First-principles data

1. 2H-barium nickel trioxide, F_O center: r²SCAN with HSE06 band edges (remark: further charges may be stable) number of unpaired electrons in the +1 charge state 0.00, number of unpaired electrons in the 0 charge state 1
2. Sr₂Mn₂P₂N (space group C2/m): DFT-r2SCAN net spin moment 0.00 Bohr magnetons per atom
3. ordered Ni₇Ge₀.₅Si₀.₅ (space group P4/mmm): DFT-r2SCAN Ni–Ni nearest-neighbor distance 2.45 Å, NN Ni–Si separation 2.46 Å, NN Ni–Ge separation 2.48 Å
4. RbSnICl₂ (space group P2₁/m): r²SCAN+rVV10 average Rb Bader charge 0.86 e, average Sn Bader charge 1.12 e, average I Bader charge -0.60 e, average Cl Bader charge -0.69 e
5. YMoC₂ (space group Pnma), V_Mo× center, Mo-rich regime: DFT-r2SCAN E_f (unrelaxed) 6.72 eV, change in net magnetisation 0.0 μB
6. Hf₄IrAg (space group P4/mmm): DFT-r2SCAN 11 component of the elastic stiffness tensor in Voigt notation 208 GPa, 12 component of the elastic stiffness tensor in Voigt notation 116 GPa, 13 component of the elastic stiffness tensor in Voigt notation 117 GPa, 33 component of the elastic stiffness tensor in Voigt notation 174 GPa, 44 component of the elastic stiffness tensor in Voigt notation 84.0 GPa, 66 component of the elastic stiffness tensor in Voigt notation 66.1 GPa
7. Co (0001)/HfS₂ monolayer contact: r²SCAN+rVV10 Wad (unrelaxed) 1.15 J/m², interfacial spacing 2.14 Å, contact work function 5.19 eV, vacuum level shift on adding the 2D layer -0.127 eV
8. AgGaSeTe (space group Cc), P = 1.5 GPa: DFT-HSE06 wavenumber of the lowest-lying optical phonon at the Brillouin zone centre (negative if imaginary) 28.85 cm⁻¹